First-principles data

formula; symmetry; case; method; relative coherence contribution to the lattice thermal conductivity at 300 K (BTE, machine-learned potential) [%]; 4ph share of the total scattering rate of heat-carrying phonons at 300 K (phonon BTE with an ML potential) [%]; Λ50 at 300 K (phonon BTE, MLIP) [nm]; 300 K lattice thermal conductivity (LTC) along a from the Peierls–Boltzmann equation using a machine-learned potential [W/(m K)]; MLIP-based phonon thermal conductivity in the b direction at 300 K from Boltzmann transport theory [W/(m K)]; κL along c at 300 K (MLIP-BTE) [W/(m K)]
tetragonal CuPdO₂; No. 131; temperature: 300; Boltzmann equation in PET-MAD, on a structure that the potential relaxed and DFT didn't; 1.41; 10.5; 101.6; 29.18; 29.18; 33.15
trigonal HgAs₂O₆; No. 162; temperature: 300, grain: 50; Boltzmann equation in PET-MAD, on a structure that the potential relaxed and DFT didn't; 4.40; 5.3; 11.3; 10.43; 10.43; 3.47
tetragonal YScZnC₂; No. 107; temperature: 300; Boltzmann equation in PET-MAD, on a structure that the potential relaxed and DFT didn't; 1.30; 5.7; 32.9; 9.16; 9.16; 7.87